Q: What does PET-MAD-S 1.6+D3(BJ) (machine-learned potential) give for Sb2SSeI2 (Pmn21)?
A: The volume of the conventional unit cell is 372.2 Å³, the number of atoms in the cell is 12 and the volume per atom is 31.01 Å³.

Q: What does r2SCAN give for YBiThO6 (Imm2)?
A: The volume of the conventional unit cell is 240.3 Å³ and the number of formula units Z is 2.

Q: What does PET-OMat-S (machine-learned potential) give for CaMnO3 (I4/mcm)?
A: The volume of the conventional unit cell is 216.5 Å³ and the number of atoms in the cell is 20.

Task: estimate the r2SCAN result for Ca4AuSnN2 (Amm2).
Answer: volume of the conventional unit cell 335.6 Å³, number of atoms in the cell 16 and volume per atom 20.97 Å³

Q: What does HSE06 give for Ag2InGaS4 (I-4)?
A: The volume of the conventional unit cell (16 atoms) is 372.3 Å³ and the volume per atom is 23.27 Å³.

Q: What does r2SCAN give for Rb2NiP2 (Ibam)?
A: The volume of the conventional unit cell (Z = 4) is 575.6 Å³ and the volume per atom is 28.78 Å³.

Task: estimate the revTPSS result for rutile titania (P42/mnm).
Answer: volume of the conventional unit cell 63.71 Å³, number of atoms in the cell 6 and volume per atom 10.62 Å³

Task: estimate the PBE result for Cs2SrV4O12 (P4/mmm).
Answer: volume of the conventional unit cell (Z = 1) 364.6 Å³ and volume per atom 19.19 Å³

Task: estimate the r2SCAN+rVV10 result for Bi3ScS6 (P21/m).
Answer: volume of the conventional unit cell 460.8 Å³ and number of formula units Z 2

Task: estimate the PET-OMat-S (machine-learned potential) result for Y2NiGe6 (Amm2).
Answer: volume of the conventional unit cell (Z = 2) 350.3 Å³

Q: What does r2SCAN give for Sr2ZrSe4 (P21/m)?
A: The volume of the conventional unit cell is 400.3 Å³, the number of atoms in the cell is 14 and the volume per atom is 28.59 Å³.

Q: What does PBE give for In3AlSb4 (P-4m2)?
A: The volume of the conventional unit cell is 276.7 Å³ and the number of atoms in the cell is 8.

Task: estimate the r2SCAN result for MoCr4Pt (F-43m).
Answer: volume of the conventional unit cell 305.8 Å³ and number of atoms in the cell 24

Task: estimate the TM result for AgCd (P4/mmm).
Answer: volume of the conventional unit cell 36.37 Å³ and number of formula units Z 1

Q: What does HSE06 give for carborundum (P42/mnm)?
A: The volume of the conventional unit cell (Z = 4) is 85.74 Å³ and the volume per atom is 10.72 Å³.

Q: What does PBEsol+U give for ZnAlGaSe3Te (P1)?
A: The volume of the conventional unit cell is 174.9 Å³ and the number of atoms in the cell is 7.

Task: estimate the r2SCAN+rVV10 result for BaSr2MgSi2O8 (P-3m1).
Answer: volume of the conventional unit cell (Z = 1) 181.4 Å³

Task: estimate the PBEsol result for WSiC2 (P3m1).
Answer: volume of the conventional unit cell 137.4 Å³, number of formula units Z 3 and volume per atom 11.45 Å³

Task: estimate the PBEsol result for BeCu2SnTe4 (I-42m).
Answer: volume of the conventional unit cell (16 atoms) 421.2 Å³

Task: estimate the PBEsol result for Cs5Nb14O20 (I4/mmm).
Answer: volume of the conventional unit cell 1194 Å³, number of formula units Z 2 and volume per atom 15.31 Å³

Q: What does r2SCAN give for TaNb5P6 (P-6)?
A: The volume of the conventional unit cell (Z = 1) is 216.4 Å³.

Task: estimate the r2SCAN result for Lu3Co4Tl3 (Cmmm).
Answer: volume of the conventional unit cell (20 atoms) 390.6 Å³ and volume per atom 19.53 Å³

Task: estimate the PBEsol result for Ca2Pd (P-62m).
Answer: volume of the conventional unit cell 233.3 Å³ and number of formula units Z 3

Q: What does Stillinger-Weber (force field) give for HgZn7S7Se (P3m1)?
A: The volume of the conventional unit cell is 331.1 Å³ and the number of formula units Z is 1.